| Formula | Space group | System | Method | Remark | Result |
|---|---|---|---|---|---|
| trigonal Pb2SnSSe2 | No. 164 | - | BEEF-vdW | - | frequency of the lowest Γ-point optical mode (negative values denote imaginary frequencies) -31.31 1/cm |
| TiPdCuIn | F-43m | - | r²SCAN | - | shear elastic modulus 36.7 GPa; Young's modulus 102 GPa; Poisson coefficient 0.38; D_calc 8.80 g/cm³; bulk modulus (K) 147 GPa; universal elastic anisotropy (AU) 6.9 |
| orthorhombic ZnWSiN4 | No. 63 | - | r²SCAN | - | E_f -0.4 eV per atom |
| monoclinic Rb3BP2 | No. 15 | - | r2SCAN+rVV10 shifted to the HSE06 gap | - | calculated energy difference ΔE (absorption onset minus band gap) 0.31 eV; threshold energy for direct absorption of 10 per micrometer 2.90 eV; coefficient of direct absorption for 589 nm light 0.00 per μm; maximum theoretical PV efficiency for a 0.5-micrometer-thick absorber (direct absorption only) 7.1 % |
| HgCd3Cl8 | R-3m | interstitial Cl, in equilibrium with the phases into which the crystal would decompose | r2SCAN+rVV10 with HSE06 band edges | - | formation energy at the VBM for charge state +2 1.40 eV; formation energy at the VBM for charge state +1 0.81 eV; formation energy at the VBM for charge state 0 2.58 eV; formation energy at the VBM for charge state -1 4.62 eV |
| Ca3PtPd8 | R-3m | - | PBEsol | without LO-TO splitting | highest Γ-point phonon frequency 274 1/cm |
| monoclinic MgCdZn2TeSe3 | No. 8 | applied [010]–[001] shear of +1.5% | r²SCAN | - | ε(0) 9 |
| HgZn3S3Se | R3m | - | HISS | - | calculated lowest direct band-gap energy E_dir 2.195 eV |
| monoclinic Zr2Ti2C3 | No. 12 | - | r²SCAN | - | unscreened plasma energy of the conduction electrons 3.44 eV; minimum principal-axis bare plasma energy ħω_p,min 2.21 eV; lowest volume plasmon energy Ep 17.22 eV; absorptance averaged over the solar spectrum in the opaque limit 53 %; luminous transmittance T_lum for a 10 nm thin film 30 %; energy width ΔE of the hyperbolic window 0.00 eV |
| trigonal SrMgCo2Si2 | No. 164 | - | PET-OMat-S (machine-learned potential) | - | Hill-averaged shear modulus GH 52.70 GPa; Hill Young's modulus EH 129.0 GPa; elastic modulus C11 178.3 GPa; elastic modulus C12 48.08 GPa; elastic modulus C13 32.81 GPa; elastic modulus C33 128.5 GPa |
| trigonal PbSnTeO6 | No. 163 | - | r²SCAN | - | principal EFG component Vzz at the Pb site -8.11 ×10²¹ V/m²; (Vxx − Vyy)/Vzz at the Pb site 0.00; principal EFG component Vzz at the Sn site 6.21 ×10²¹ V/m²; (Vxx − Vyy)/Vzz at the Sn site 0.00; principal EFG component Vzz at the Te site 3.25 ×10²¹ V/m²; (Vxx − Vyy)/Vzz at the Te site 0.00 |
| Pm-3m SrZrO3(100) on P42/mnm TiO2(100) | - | - | r2SCAN+rVV10 with HSE06 band edges | - | valence band step from TiO2 to SrZrO3 -0.56 eV; conduction band step from TiO2 to SrZrO3 0.92 eV |
| tetragonal La4Ni2Zn2BC | No. 139 | - | PBEsol+DMFT | - | largest long-lived d-shell local moment in the paramagnetic state 0.061 μB; largest instantaneous d-shell magnetic moment 1.082 μB; quasi-particle mass in units of the bare band mass 1.072 |
| Sr2PdGaN | P21/m | - | r²SCAN | - | mean atoms-in-molecules (AIM) charge on Sr 1.40 e; mean atoms-in-molecules (AIM) charge on Pd -1.33 e; mean atoms-in-molecules (AIM) charge on Ga 0.35 e; mean atoms-in-molecules (AIM) charge on N -1.80 e |
| Mo2C(010) (Pbcn) covered by Rh(111) (Fm-3m) | - | - | r2SCAN+rVV10 | - | work of separation W_sep 5.17 J/m^2; shortest nearest-neighbour distance across the interface 2.04 Å; work function difference (Rh minus Mo2C) 0.83 eV |
| rhombohedral ScSbSe3 | No. 160 | - | r2SCAN+rVV10 and r2SCAN | - | hole–LO-phonon Fröhlich coupling αh 1.18; polaron binding energy for holes 27 meV; h⁺ polaron eff. mass 0.83 m_0; average energy of the polar longitudinal-optic modes 22 meV |